Calculated properties

r²SCAN+rVV10 run on H20Si17O7F14 [P1] finished: theoretical density = 1.68 g/cc, energy relative to competing phases = 35 meV per atom, cohesive energy = 4.32 eV/atom
DFT-r2SCAN run on orthorhombic Sc₂Ir₃Si₂ [Pbam, orthorhombic] finished: theoretical density = 10.95 g/cc, energy relative to competing phases = 80 meV per atom, cohesive energy = 6.59 eV/atom, total DOS at the Fermi energy = 0.69 per eV per atom